| Formula | Symmetry | Functional | Remark | Result |
|---|---|---|---|---|
| TiSi2N4 | #9 | GFN1-xTB (tight binding) | - | conventional cell volume 291.1 Å³; number of atoms in the cell 28; volume per atom 10.40 Å³ |
| MnFe4Ni3 | #25 | MEAM (force field) | - | conventional cell volume 93.28 Å³; number of atoms in the cell 8 |
| InGa2P2As | #44 | GGA-PBE | - | conventional cell volume 282.7 Å³; number of atoms in the cell 12 |
| WMoS3Se | #8 | PBE+D3(BJ) | - | conventional cell volume (12 atoms) 215.3 Å³ |
| ZrMnNiSi2 | #119 | r2SCAN meta-GGA | - | conventional cell volume (Z = 2) 142.6 Å³ |
| ScGe2SbTe5 | #156 | rev-vdW-DF2 | - | conventional cell volume 262.5 Å³; number of atoms in the cell 9 |
| Cd5HgTe6 | #156 | GGA-PBEsol | - | conventional cell volume (Z = 1) 410.8 Å³; volume per atom 34.24 Å³ |
| HfSiO4 | #216 | MACE-MPA-0+D3(BJ) (machine-learned potential) | - | conventional cell volume (Z = 4) 558.2 Å³ |
| ordered WSe0.25Te1.75 | #6 | r²SCAN+rVV10 | - | conventional cell volume 302.8 Å³; number of atoms in the cell 12 |
| Yb | #229 | GGA-PBE | doubtful | conventional cell volume (2 atoms) 67.14 Å³ |
| CdS | #194 | PET-OMAD-S (machine-learned potential) | - | conventional cell volume (Z = 2) 80.13 Å³ |
| Mn3FeSb4 | #164 | GGA-PBE | - | conventional cell volume (Z = 1) 153.7 Å³ |
| TaFeAs | #62 | r2SCAN meta-GGA | - | conventional cell volume (Z = 4) 167.2 Å³; volume per atom 13.93 Å³ |
| SrSmInBr6 | #163 | r²SCAN+rVV10 | - | conventional cell volume (18 atoms) 674.8 Å³ |
| rock-salt LiBr | Fm-3m | MACE-MPA-0 (machine-learned potential) | - | conventional cell volume 168.9 Å³; number of formula units Z 4 |
| half-Heusler LiInGe | #216 | r²SCAN+D3(BJ) | - | conventional cell volume 246.7 Å³; number of formula units Z 4 |
| Mn2Ni | #62 | r²SCAN+rVV10 | - | conventional cell volume (Z = 4) 149.0 Å³ |
| CsPdTe | #12 | GGA-PBEsol | - | conventional cell volume (Z = 4) 413.7 Å³ |
| Sr2TmReO6 | Fm-3m | r2SCAN meta-GGA | - | conventional cell volume (Z = 4) 551.2 Å³ |
| GaAlAsSb | #26 | GGA-PBEsol | - | conventional cell volume 206.3 Å³; number of formula units Z 2; volume per atom 25.79 Å³ |
| Mg2N | R-3m | r²SCAN+D3(BJ) | - | conventional cell volume (hexagonal axes, 9 atoms) 135.3 Å³ |
| Ba15CuHf16O48 | #107 | GGA-PBEsol | - | conventional cell volume 2299 Å³; number of atoms in the cell 160 |
| HfZrSe4 | #119 | GGA-PBEsol | - | conventional cell volume 304.9 Å³; number of formula units Z 2; volume per atom 25.41 Å³ |
| YScO3 | #161 | GGA-PBE | doubtful | conventional cell volume (hexagonal axes, 30 atoms) 393.9 Å³ |